{"compound": "Cs2AlPu3O12", "space_group": "C2/m", "method": "r²SCAN+U", "formation energy per atom [eV atom⁻¹]": -2.56}
{"compound": "C3H18ClLaNO13P3", "space_group": "Cc, No. 9", "method": "r²SCAN+rVV10", "formation energy per atom [eV atom⁻¹]": -1.29}
{"compound": "Cs2KHfOF5", "space_group": "I4mm", "method": "r²SCAN", "formation energy per atom [eV atom⁻¹]": -3.40}
{"compound": "stannite-type Cu2CdSnTe4", "method": "r²SCAN", "formation energy per atom [eV atom⁻¹]": -0.27}